DFT results

Crystal & Space group & Method & Result \\
\hline
MgZrCoIn & F$\bar{4}$3m & hybrid DFT (HSE06) & calculated direct gap E$_g$,dir 1.549 eV; hole effective mass (harmonic mean over directions) 0.889 m₀ \\
Zn$_3$Al$_2$Se$_6$ & R3 & DFT (r2SCAN) & D$_{calc}$ 4.56 g/cc; decomposition energy (negative if stable) 21 meV per atom; E$_{coh}$ per atom 3.35 eV per atom \\
Y2AgGa2 & C2/m & DFT (r2SCAN) & Re ε$_r$ at 633 nm wavelength -3.8; ε″(633 nm) 12 \\
Pd$_2$AgSb & Fm$\bar{3}$m & DFT (r2SCAN) & 4d-projected local density of states at the Fermi level per eV per palladium atom 0.36; 4d-projected local density of states at the Fermi level per eV per silver atom 0.071; 5s-projected local density of states at the Fermi level per eV per antimony atom 0.26; 5p-projected local density of states at the Fermi level per eV per antimony atom 0.51 \\